First-principles data

Task: estimate the DFT (r2SCAN) result for O on C's site next to P on C's site in 4H-SiC (space group P63mc).
Answer: relative energy of the most stable configuration found at 4.35 Å separation (q = +3, closest pair set to zero) -0.20 eV and relative energy of the most stable configuration found at 4.36 Å separation (q = +3, closest pair set to zero) -0.20 eV

Q: What does DFT (r2SCAN) give for the complex formed by magnesium incorporated on the gallium sublattice and lithium incorporated on the gallium sublattice in wurtzite GaN (space group P6<sub>3</sub>mc, No. 186)?
A: The relative energy of the most stable configuration found at 4.5 Å separation (q = -3, closest pair set to zero) is -0.40 eV.

Task: estimate the DFT (r2SCAN) result for Al on Zn's site next to S on O's site in wurtzite ZnO (space group P63mc).
Answer: relative energy of the most stable configuration found at 3.23 Å separation (q = +1, closest pair set to zero) -0.40 eV, relative energy of the most stable configuration found at 3.79 Å separation (q = +1, closest pair set to zero) -0.53 eV and relative energy of the most stable configuration found at 4.57 Å separation (q = +1, closest pair set to zero) -0.57 eV

Task: estimate the DFT (r2SCAN) result for the complex formed by oxygen incorporated on the fluorine sublattice and lanthanum incorporated on the calcium sublattice in fluorite CaF<sub>2</sub>.
Answer: relative energy of the most stable configuration found at 4.51 Å separation (q = 0, closest pair set to zero) 0.77 eV

Q: What does DFT (r2SCAN) give for the complex formed by nitrogen incorporated on the oxygen sublattice and nitrogen incorporated on the oxygen sublattice in ZrSiO<sub>4</sub> (space group I4<sub>1</sub>/amd, No. 141)?
A: The relative energy of the most stable configuration found at 4.93 Å separation (q = -2, closest pair set to zero) is -0.11 eV.